Simulation summary

lithium azide (LiN₃) in No. 12, holes by HSE06 + spin-orbit coupling => largest ratio of power factor to scattering time at room temperature 11 ×10¹⁰ W/(m K² s), largest ratio of power factor to scattering time at 600 K 36 ×10¹⁰ W/(m K² s), largest ratio of power factor to scattering time at 900 K 62 ×10¹⁰ W/(m K² s)
MgVRu₂ in No. 123 by r²SCAN => ΔH_f -0.28 eV/atom
Mo₂GaC in No. 187 by r²SCAN => shear modulus 119 GPa, Young's modulus 303 GPa, Poisson's ratio ν 0.27, mass density 8.72 g/cm³, bulk modulus 224 GPa, universal anisotropy index (5G_V/G_R + K_V/K_R − 6) 0.77; vs experimental value: Mo2GaC (P63/mmc): density 8.79 g/cm³ (theoretical density from lattice parameters)
diamond (carbon), +1.5% shear strain between [110] and [001] by r²SCAN => strain energy E_s 2.332 meV/atom, shear stress component 8.781 GPa